DFT results

Q: What does r2SCAN give for Rb3Pd2O6 in R-3?
A: The current spin polarization is -100 %.

Task: estimate the r2SCAN result for Ni3Pt4 in R3.
Answer: maximum local magnetic moment 1.01 μ_B, saturation magnetic polarisation J_s 0.51 T, abs((N_↑ − N_↓)/(N_↑ + N_↓)) at E_F 63 % and energetic preference for ferromagnetism over the lowest-lying alternative ordering 82 meV per magnetic atom

Task: estimate the r²SCAN+SOC result for Tl2CdGeTe4 in I-42m (remark: The undoped crystal's own electrons and holes change the coefficient by 10 μV/K or more up to 10¹⁹ per cm³ at 600 K and up to 10¹⁹ at 900 K, and the second set's often at heavier doping and lower temperature too. Those values, of which some even have their sign reversed, hang on the gap, and on giving electrons and holes the same relaxation time. r2SCAN usually makes a gap too narrow. HSE06 gives these bands a gap of 0.59 eV).
Answer: σ_a/τ (undoped, 300 K) 0.0010 ×10¹⁸ per Ω m s, σ_a/τ (undoped, 600 K) 0.14 ×10¹⁸ per Ω m s, σ_a/τ (undoped, 900 K) 0.92 ×10¹⁸ per Ω m s, undoped electrical conductivity over relaxation time along the c axis at 300 K 0.00068 ×10¹⁸ per Ω m s, undoped electrical conductivity over relaxation time along the c axis at 600 K 0.095 ×10¹⁸ per Ω m s and undoped electrical conductivity over relaxation time along the c axis at 900 K 0.64 ×10¹⁸ per Ω m s

Q: What does r²SCAN+rVV10 shifted to the HSE06 gap give for Rb2TaOCl5 in I4mm?
A: The refractive index for 589 nm light polarised normal to the c axis is 1.83 and the refractive index along the c axis at 589 nm is 1.80.

Task: estimate the r²SCAN+SOC result for negative charge carriers (e⁻) in Ag2MgSiSe3S in Cm.
Answer: S (600 K, doping 1e+18 cm⁻³) -376 uV/K, S (600 K, doping 1e+19 cm⁻³) -189 uV/K and S (600 K, doping 1e+20 cm⁻³) -61 uV/K

Task: estimate the PET-OMAD-S (machine-learned potential) result for Mg2Pb3 in R-3m (+1.2% shear strain between [0001] and [11-20]).
Answer: elastic strain energy -0.004 meV/atom and σ_shear 0.009 GPa

Task: estimate the HSE06 result for HfWIn4 in F-43m.
Answer: frequency of the lowest Γ-point optical mode (negative values denote imaginary frequencies) -75.10 1/cm

Q: What does PBEsol give for CaLaRu2Sn2 in P4mm ((001) biaxial strain, ε = +4.5%)?
A: The mean atomic volume is 25.3 Å³/atom.

Task: estimate the r2SCAN result for amorphous Co75Si15Nb10 (remark: a learned potential made the glass; some cells are partly ordered).
Answer: vibrational specific heat (harmonic, T = 500 K) 0.417 J/g·K and vibrational specific heat (harmonic, T = 600 K) 0.422 J/g·K

Q: What does r²SCAN+rVV10 give for C5H5N9O6 in P-1?
A: The ΔH_f is -0.05 eV/atom.

Q: What does r2SCAN give for Cu4Au2Ga in Cmmm?
A: The ΔH_f is -0.02 eV/atom.

Q: What does PBEsol+DMFT give for CaRhCoP2 in I-4m2?
A: The maximum PM-phase persistent d-shell moment is 0.380 μ_B, the max. instantaneous d moment is 1.407 μ_B and the quasiparticle mass enhancement is 1.474.

Q: What does r2SCAN give for AuZn2 in Cmcm?
A: The elastic stiffness constant C11 is 192 GPa, the elastic stiffness constant C12 is 94.5 GPa, the elastic stiffness constant C13 is 111 GPa, the elastic stiffness constant C22 is 136 GPa, the elastic stiffness constant C23 is 90.8 GPa and the elastic stiffness constant C33 is 161 GPa.

Task: estimate the r²SCAN+rVV10 result for MgPSe3 on InSe.
Answer: interlayer binding energy 11.54 meV/Å^2, separation between the two sheets 3.521 Å and interface dipole energy -0.05 eV

Task: estimate the r2SCAN result for NiPt(CN)6 in Fm-3m.
Answer: valence-band separation E_v1 − E_v2 within the VBM spin channel 0.00 eV

Task: estimate the r²SCAN+rVV10 result for C22H14Br2O2 in P-1.
Answer: E_above_hull 224 meV/atom, E_coh per atom 5.32 eV/atom and density 1.89 g/cm³

Task: estimate the PBEsol result for Tm2BeB3C2 in Pmc21.
Answer: ΔH_f -0.52 eV/atom

Q: What does r2SCAN give for LaSc3Ga4 in Pmma?
A: The V_zz at the La nucleus is 7.98 ×10²¹ V/m², the η_Q(La) is 0.33, the La quadrupolar coupling constant C_Q (absolute value) is 39.8 MHz and the highest NQR transition frequency for La is 8.43 MHz.

Q: What does r2SCAN give for Ca2Pd3AuGa4 in P-4m2?
A: The 4p orbital population per Ga atom (occupied states) is 2.4 and the occupied Ga 4p band center relative to the Fermi level is -2.95 eV.

Task: estimate the HSE06 result for Ba2Mg2B2TeO10 in Cmce.
Answer: calculated minimum vertical gap between the valence and conduction bands 5.21 eV, calculated band gap including spin-orbit coupling 5.14 eV and calculated minimum direct band gap with spin-orbit coupling 5.21 eV

Task: estimate the r2SCAN result for La3Cd2As6 in C2/m.
Answer: elastic stiffness constant C11 113 GPa, elastic stiffness constant C12 44.5 GPa, elastic stiffness constant C13 42.9 GPa, elastic stiffness constant C22 143 GPa, elastic stiffness constant C23 33.1 GPa and elastic stiffness constant C33 138 GPa

Q: What does PET-OMat-S (machine-learned potential) give for In2NP in P3m1 (P3m1 chemical order, 50% hetero-pairs)?
A: The energy measured from that of the P3m1 ordering with an unlike-pair fraction of 25% is 12.12 meV/atom.

Task: estimate the r2SCAN result for Sr2AgZn3Sn4 in P-4m2.
Answer: Sr 4d partial density of states at the Fermi level per eV per Sr atom 0.30, Ag 4d partial density of states at the Fermi level per eV per Ag atom 0.081, Zn 3d partial density of states at the Fermi level per eV per Zn atom 0.011, Sn 5s partial density of states at the Fermi level per eV per Sn atom 0.043 and Sn 5p partial density of states at the Fermi level per eV per Sn atom 0.44

Task: estimate the r²SCAN+rVV10 result for the cubic AcH2(110)/orthorhombic MgTe2O5(001) interface (remark: this method failed a lab check: work of separation).
Answer: ideal work of separation 4.07 J/m^2